| Formula | Space group | System | Theory | Result |
|---|---|---|---|---|
| LaMg5 | P6/mmm | - | r²SCAN | average atomic basin volume of lanthanum from Bader analysis 31.6 Å³; average atomic basin volume of magnesium from Bader analysis 17.4 Å³ |
| CaTeSe2 | P4mm | using the BaTeSe2 cell parameters | GGA-PBEsol | C11 76.00 GPa; C12 42.70 GPa; C13 -18.83 GPa; C33 2.59 GPa; C44 -13.87 GPa |